Simulation summary

DFT (r2SCAN) gives tetragonal Sc4BC4 (space group #139) a unit cell volume (Z = 2) of 224.8 Å³.
DFT (PBEsol) gives Ca3La4O9 (space group R32) a unit cell volume (hexagonal axes) of 823.4 Å³ and a number of formula units Z of 3.
DFT (PBEsol) predicts that orthorhombic Ga3AlP2Sb2 (space group #38) has a unit cell volume (16 atoms) of 393.9 Å³ and a volume per atom of 24.62 Å³.
DFT (PBE) gives hexagonal Y3Mn8Pb4 (space group #186) a unit cell volume of 582.6 Å³ and a number of formula units Z of 2.
DFT (r2SCAN) predicts that ScNbP (space group Pnma) has a unit cell volume of 205.2 Å³ and a number of atoms in the cell of 12.
DFT (r2SCAN) predicts that orthorhombic Zr3Ta3Ir2 (space group #25) has a unit cell volume (8 atoms) of 145.6 Å³.
hybrid DFT (HSE06) predicts that tetragonal MgHg4Te5 (space group #119) has a unit cell volume of 700.0 Å³ and a number of atoms in the cell of 20.
DFT (LDA) gives tetragonal InRh2NiC (space group #123) a unit cell volume (Z = 1) of 62.25 Å³.
r2SCAN+rVV10 gives triclinic Zr6VBr11 (space group #2) a unit cell volume (36 atoms) of 1042 Å³.
DFT (r2SCAN) predicts that monoclinic Ba8FeNb7O28 (space group #8) has a unit cell volume (Z = 2) of 1770 Å³.
SCAN predicts that TlCr5Se8 (space group C2/m) has a unit cell volume of 602.6 Å³ and a number of formula units Z of 2.
PET-MAD-S 1.6 (machine-learned potential) predicts that rhombohedral InAlAsSb (space group #160) has a unit cell volume (hexagonal axes) of 343.4 Å³ and a number of formula units Z of 3.
TM gives tetragonal Sc2MoO6 (space group #121) a unit cell volume (18 atoms) of 220.3 Å³.
DFT (r2SCAN) gives cubic NiAl2 (space group #225) a unit cell volume (12 atoms) of 178.8 Å³ and a volume per atom of 14.90 Å³.
HSE12s gives Nb10CoIr (space group C2/m) a unit cell volume of 402.6 Å³ and a number of formula units Z of 2.
DFT (PBEsol) gives orthorhombic Cs2Au2I5Br (space group #42) a unit cell volume of 1550 Å³ and a number of formula units Z of 4.
hybrid DFT (HSE06) predicts that orthorhombic RuSi (space group #62) has a unit cell volume (8 atoms) of 105.7 Å³ and a volume per atom of 13.21 Å³.
vdW-DF2 predicts that Heusler Ni2TiGa has a unit cell volume of 219.2 Å³ and a number of formula units Z of 4.
rVV10 gives C10H10Cl2CdN6O2 (space group P-1) (remark: doubtful: the cell isn't fully relaxed) a unit cell volume of 332.5 Å³ and a number of atoms in the cell of 31.
DFT (r2SCAN) predicts that trigonal BaFeGeO6 (space group #149) has a unit cell volume of 123.1 Å³ and a number of formula units Z of 1.
DFT (PBEsol) gives orthorhombic tridymite (SiO2) (space group #20) a unit cell volume (Z = 8) of 369.6 Å³ and a volume per atom of 15.40 Å³.
DFT (r2SCAN) predicts that Hf3MnO (space group Pm-3m) (remark: doubtful) has a unit cell volume of 84.20 Å³, a number of atoms in the cell of 5 and a volume per atom of 16.84 Å³.
DFT (r2SCAN) predicts that monoclinic GaAl3N4 (space group #8) has a unit cell volume of 340.7 Å³ and a number of atoms in the cell of 32.
PET-MAD-S 1.6+D3(BJ) (machine-learned potential) predicts that Br (space group Cmce) has a unit cell volume of 250.1 Å³ and a number of atoms in the cell of 8.
DFT (r2SCAN) gives tetragonal TiCd (space group #129) a unit cell volume (4 atoms) of 74.92 Å³ and a volume per atom of 18.73 Å³.
DFT (r2SCAN) predicts that rhombohedral Ba3Rh7Zn2 (space group #166) has a unit cell volume (hexagonal axes) of 685.1 Å³ and a number of formula units Z of 3.
MACE-MPA-0 (machine-learned potential) gives CsCl-type NiSi a unit cell volume of 22.26 Å³ and a number of atoms in the cell of 2.
r2SCAN+rVV10 gives tetragonal Hg2SnSiAs4 (space group #82) a unit cell volume of 414.7 Å³ and a number of formula units Z of 2.
r2SCAN+rVV10 predicts that monoclinic NaInSb2 (space group #4) has a unit cell volume of 258.8 Å³ and a number of atoms in the cell of 8.
BEEF-vdW gives tetragonal Rb2SnH5F (space group #107) a unit cell volume (Z = 2) of 347.5 Å³.
MACE-MPA-0+D3(BJ) (machine-learned potential) gives orthorhombic KBiS2 (space group #74) a unit cell volume (Z = 8) of 817.5 Å³.
HSEsol predicts that orthorhombic TiCrMo (space group #74) has a unit cell volume (12 atoms) of 173.4 Å³.